First-principles data

SrS2 (I4/mcm), Br on S's site / r2SCAN with HSE06 band edges / zero-phonon transition energy for electron capture by the q = 0 defect: 1.35 eV / reorganization energy for electron capture by the q = 0 defect: 0.67 eV / average vibrational quantum for electron capture by a centre of charge 0: 25 meV / lower bound on the Huang–Rhys factor S for electron capture in charge state 0: 26.5 / classical ΔEb for nonradiative electron capture at charge 0: 0.17 eV / luminescence band maximum for radiative capture of an electron by the defect with charge 0: 0.68 eV
FrO8ScSe2 (No. 147), Fr_i / r2SCAN with HSE06 band edges / no-phonon line energy for hole trapping by the defect in charge state -1: 4.07 eV / relaxation energy for hole capture in charge state -1: 1.34 eV / mean phonon energy ħω for hole capture at q = -1: 59 meV / classical activation barrier to radiationless hole capture at a centre of charge -1: 1.40 eV / luminescence peak if a centre of charge -1 captures a hole radiatively: 2.74 eV / 300 K emission peak width (FWHM) for capture of a VBM hole by the -1 charge state: 0.73 eV
GaSe2 (No. 1), H_i / r2SCAN+rVV10 with HSE06 band edges / zero-phonon transition energy for electron capture by the q = +1 defect: 0.88 eV / reorganization energy for electron capture by the q = +1 defect: 0.59 eV / average vibrational quantum for electron capture by a centre of charge +1: 44 meV / classical ΔEb for nonradiative electron capture at charge +1: 0.03 eV
Zn3BeO4 (Pmn21), O vacancy, site 4b at 0.22 0.68 0.6 / r2SCAN with HSE06 band edges (remark: further charges may be stable) / zero-phonon transition energy for electron capture by the q = +1 defect: 1.81 eV / reorganization energy for electron capture by the q = +1 defect: 1.11 eV / average vibrational quantum for electron capture by a centre of charge +1: 38 meV / lower bound on the Huang–Rhys factor S for electron capture in charge state +1: 29.0 / classical ΔEb for nonradiative electron capture at charge +1: 0.11 eV / luminescence band maximum for radiative capture of an electron by the defect with charge +1: 0.71 eV
RhS3Sb (No. 62), F_S, Wyckoff site 4c, atomic coordinates 0.17, 0.25, 0.49 / r2SCAN with HSE06 band edges / zero-phonon transition energy for electron capture by the q = 0 defect: 0.66 eV / reorganization energy for electron capture by the q = 0 defect: 0.51 eV
monoclinic O3SiZn pyroxene, Zn_Si / r2SCAN with HSE06 band edges (remark: further charges may be stable) / zero-phonon transition energy for electron capture by the q = -1 defect: 2.79 eV / reorganization energy for electron capture by the q = -1 defect: 0.97 eV / average vibrational quantum for electron capture by a centre of charge -1: 57 meV / lower bound on the Huang–Rhys factor S for electron capture in charge state -1: 17.0 / classical ΔEb for nonradiative electron capture at charge -1: 0.85 eV / luminescence band maximum for radiative capture of an electron by the defect with charge -1: 1.82 eV
Sr2ZnP2 (Ibam), Cr on Zn's site / r2SCAN+rVV10 with HSE06 band edges (remark: further charges may be stable) / zero-phonon transition energy for electron capture by the q = +1 defect: 0.75 eV / reorganization energy for electron capture by the q = +1 defect: 0.29 eV / average vibrational quantum for electron capture by a centre of charge +1: 31 meV / lower bound on the Huang–Rhys factor S for electron capture in charge state +1: 9.2 / classical ΔEb for nonradiative electron capture at charge +1: 0.19 eV / luminescence band maximum for radiative capture of an electron by the defect with charge +1: 0.46 eV
RbLuO2 (R-3m), interstitial Lu / r2SCAN with HSE06 band edges (remark: further charges may be stable) / no-phonon line energy for hole trapping by the defect in charge state +1: 2.87 eV / relaxation energy for hole capture in charge state +1: 0.51 eV / mean phonon energy ħω for hole capture at q = +1: 61 meV / lower bound on the HR factor for hole capture at charge +1: 8.3 / luminescence peak if a centre of charge +1 captures a hole radiatively: 2.36 eV
Ba2LaO6Ta (No. 12), La_Ta / r2SCAN with HSE06 band edges (remark: further charges may be stable) / zero-phonon transition energy for electron capture by the q = -1 defect: 3.75 eV / reorganization energy for electron capture by the q = -1 defect: 0.45 eV / average vibrational quantum for electron capture by a centre of charge -1: 63 meV / lower bound on the Huang–Rhys factor S for electron capture in charge state -1: 7.2 / classical ΔEb for nonradiative electron capture at charge -1: 6.00 eV / luminescence band maximum for radiative capture of an electron by the defect with charge -1: 3.30 eV
alpha-N4Si3 (No. 159), Al_Si, Wyckoff site 6c, atomic coordinates 0.09, 0.83, 0.29 / r2SCAN with HSE06 band edges (remark: further charges may be stable) / zero-phonon transition energy for electron capture by the q = 0 defect: 5.02 eV / reorganization energy for electron capture by the q = 0 defect: 0.76 eV / average vibrational quantum for electron capture by a centre of charge 0: 91 meV / lower bound on the Huang–Rhys factor S for electron capture in charge state 0: 8.3 / classical ΔEb for nonradiative electron capture at charge 0: 5.99 eV / luminescence band maximum for radiative capture of an electron by the defect with charge 0: 4.26 eV
Al17O21N3 (P1), C on N's site, site 1a at 0.48 0.24 0.51 / r2SCAN with HSE06 band edges / no-phonon line energy for hole trapping by the defect in charge state -1: 3.08 eV / relaxation energy for hole capture in charge state -1: 1.27 eV / mean phonon energy ħω for hole capture at q = -1: 80 meV / lower bound on the HR factor for hole capture at charge -1: 15.8 / classical activation barrier to radiationless hole capture at a centre of charge -1: 0.65 eV / luminescence peak if a centre of charge -1 captures a hole radiatively: 1.81 eV
O3-NaO2Rh (No. 166), Na_i / r2SCAN with HSE06 band edges (remark: further charges may be stable) / no-phonon line energy for hole trapping by the defect in charge state 0: 2.28 eV / relaxation energy for hole capture in charge state 0: 0.64 eV / mean phonon energy ħω for hole capture at q = 0: 55 meV / classical activation barrier to radiationless hole capture at a centre of charge 0: 1.06 eV / luminescence peak if a centre of charge 0 captures a hole radiatively: 1.64 eV / 300 K emission peak width (FWHM) for capture of a VBM hole by the 0 charge state: 0.50 eV
TiAs2O7 (C2/c), Si on As's site / r2SCAN with HSE06 band edges / zero-phonon transition energy for electron capture by the q = 0 defect: 3.54 eV / reorganization energy for electron capture by the q = 0 defect: 1.03 eV / average vibrational quantum for electron capture by a centre of charge 0: 71 meV / lower bound on the Huang–Rhys factor S for electron capture in charge state 0: 14.6 / luminescence band maximum for radiative capture of an electron by the defect with charge 0: 2.51 eV
Nb2Pd3Se8 (No. 55), V_Nb / r2SCAN with HSE06 band edges / no-phonon line energy for hole trapping by the defect in charge state 0: 0.52 eV / relaxation energy for hole capture in charge state 0: 0.13 eV / mean phonon energy ħω for hole capture at q = 0: 16 meV / lower bound on the HR factor for hole capture at charge 0: 7.8 / classical activation barrier to radiationless hole capture at a centre of charge 0: 0.30 eV / luminescence peak if a centre of charge 0 captures a hole radiatively: 0.39 eV
BiTa7O19 (P-6c2), interstitial Bi / r2SCAN with HSE06 band edges (remark: further charges may be stable) / no-phonon line energy for hole trapping by the defect in charge state +1: 3.24 eV / relaxation energy for hole capture in charge state +1: 1.16 eV / mean phonon energy ħω for hole capture at q = +1: 45 meV / luminescence peak if a centre of charge +1 captures a hole radiatively: 2.07 eV / 300 K emission peak width (FWHM) for capture of a VBM hole by the +1 charge state: 0.64 eV
KGeH3 (P21/m), H vacancy, site 2e at 0.72 0.25 0.84 / r2SCAN with HSE06 band edges (remark: From another starting structure this defect rearranged the whole cell, so a lower form exists, its energies are upper limits, and its levels may be wrong) / no-phonon line energy for hole trapping by the defect in charge state -1: 2.20 eV / relaxation energy for hole capture in charge state -1: 0.48 eV / mean phonon energy ħω for hole capture at q = -1: 53 meV / lower bound on the HR factor for hole capture at charge -1: 9.1 / classical activation barrier to radiationless hole capture at a centre of charge -1: 1.54 eV / luminescence peak if a centre of charge -1 captures a hole radiatively: 1.72 eV
As2Se3 (C2/m), Se vacancy, site 4i at 0.47 0 0.71 / r2SCAN+rVV10 with HSE06 band edges (remark: further charges may be stable) / no-phonon line energy for hole trapping by the defect in charge state +1: 0.66 eV / relaxation energy for hole capture in charge state +1: 0.53 eV / mean phonon energy ħω for hole capture at q = +1: 11 meV / lower bound on the HR factor for hole capture at charge +1: 47.2 / classical activation barrier to radiationless hole capture at a centre of charge +1: 0.01 eV
LiGaSi2O6 (C2/c), Ga on Li's site / r2SCAN with HSE06 band edges (remark: further charges may be stable; The perfect crystal gains by a distortion that a defect or a carrier set off in another calculation, so it is probably unstable at 0 K, and these numbers are for the undistorted form) / no-phonon line energy for hole trapping by the defect in charge state +1: 3.73 eV / relaxation energy for hole capture in charge state +1: 1.52 eV / mean phonon energy ħω for hole capture at q = +1: 64 meV / lower bound on the HR factor for hole capture at charge +1: 23.8 / classical activation barrier to radiationless hole capture at a centre of charge +1: 0.80 eV / luminescence peak if a centre of charge +1 captures a hole radiatively: 2.21 eV
SrSF (Cmce), F vacancy / r2SCAN with HSE06 band edges / no-phonon line energy for hole trapping by the defect in charge state -2: 2.08 eV / relaxation energy for hole capture in charge state -2: 1.21 eV / mean phonon energy ħω for hole capture at q = -2: 27 meV / lower bound on the HR factor for hole capture at charge -2: 43.9 / classical activation barrier to radiationless hole capture at a centre of charge -2: 0.16 eV / luminescence peak if a centre of charge -2 captures a hole radiatively: 0.88 eV
double perovskite Ba2NbO6Tm, F_O / r2SCAN with HSE06 band edges (remark: further charges may be stable) / no-phonon line energy for hole trapping by the defect in charge state 0: 3.95 eV / relaxation energy for hole capture in charge state 0: 0.92 eV / mean phonon energy ħω for hole capture at q = 0: 80 meV / classical activation barrier to radiationless hole capture at a centre of charge 0: 2.50 eV / luminescence peak if a centre of charge 0 captures a hole radiatively: 3.03 eV / 300 K emission peak width (FWHM) for capture of a VBM hole by the 0 charge state: 0.67 eV
tetragonal MgMoO6Sr2, F_O, Wyck. 8h, x/a = 0.22, y/b = 0.29, z/c = 0 / r2SCAN with HSE06 band edges (remark: further charges may be stable) / no-phonon line energy for hole trapping by the defect in charge state 0: 2.88 eV / relaxation energy for hole capture in charge state 0: 0.85 eV / mean phonon energy ħω for hole capture at q = 0: 79 meV / lower bound on the HR factor for hole capture at charge 0: 10.8 / classical activation barrier to radiationless hole capture at a centre of charge 0: 1.21 eV / luminescence peak if a centre of charge 0 captures a hole radiatively: 2.03 eV
Li4O5W (No. 2), V_O, on the 2i (0.28, 0.01, 0.25) site / r2SCAN with HSE06 band edges (remark: further charges may be stable) / no-phonon line energy for hole trapping by the defect in charge state +1: 3.77 eV / relaxation energy for hole capture in charge state +1: 1.34 eV / mean phonon energy ħω for hole capture at q = +1: 65 meV / lower bound on the HR factor for hole capture at charge +1: 20.7 / classical activation barrier to radiationless hole capture at a centre of charge +1: 1.10 eV / luminescence peak if a centre of charge +1 captures a hole radiatively: 2.43 eV
AlO4V (No. 2), Al_i / r2SCAN with HSE06 band edges / zero-phonon transition energy for electron capture by the q = +3 defect: 2.97 eV / reorganization energy for electron capture by the q = +3 defect: 1.12 eV / average vibrational quantum for electron capture by a centre of charge +3: 54 meV / classical ΔEb for nonradiative electron capture at charge +3: 0.76 eV / luminescence band maximum for radiative capture of an electron by the defect with charge +3: 1.85 eV / PL band width W(300 K) for electron capture by the +3 state: 0.66 eV
scheelite-type YVO4 (I41/a), Cl on O's site / r2SCAN with HSE06 band edges (remark: further charges may be stable) / no-phonon line energy for hole trapping by the defect in charge state 0: 2.92 eV / relaxation energy for hole capture in charge state 0: 0.84 eV / mean phonon energy ħω for hole capture at q = 0: 82 meV / lower bound on the HR factor for hole capture at charge 0: 10.3 / luminescence peak if a centre of charge 0 captures a hole radiatively: 2.08 eV